Simulation summary

When monoclinic Al₅NP₃Sb (Cm) is calculated with PBEsol, the volume of the unit cell is 384.1 Å³ and the number of atoms in the cell is 20.

We ran HSE06 on orthorhombic Al (Cmcm) and found that its volume of the conventional unit cell is 69.85 Å³, its number of atoms in the cell is 4 and its volume per atom is 17.46 Å³.